LaYMgZn in P4mm / r2SCAN / partial DOS of La 5d states at EF per eV and La atom 1.43 / partial DOS of La 4f states at EF per eV and La atom 0.12 / partial DOS of Y 4d states at EF per eV and Y atom 1.31 / partial DOS of Zn 3d states at EF per eV and Zn atom 0.022
a-Ta2O5, point defect V_O / HSE06 (remark: this method missed its lab check; a learned potential made the glass) / 1σ site-to-site variation in the vertical trap level above EV, charge state change +1 to +2 0.45 eV / 1σ site-to-site variation in the vertical trap level above EV, charge state change 0 to +1 0.52 eV / 1σ site-to-site variation in the vertical trap level above EV, charge state change -1 to 0 0.34 eV / 1σ site-to-site variation in the vertical trap level above EV, charge state change -2 to -1 0.42 eV
monoclinic K2PbSn2Se4 in C2/m, point defect Ge_Sn, 1 of 12 replaced / BLYP+D3 (remark: doubtful: it includes the strain energy of another functional's geometry) / ΔE_sub 0.32 eV
tetragonal TaNbPtAu in P4mm / r2SCAN / imaginary part of the dielectric constant due to interband transitions at 3 eV 18 / imaginary part of the dielectric constant due to interband transitions at 5 eV 12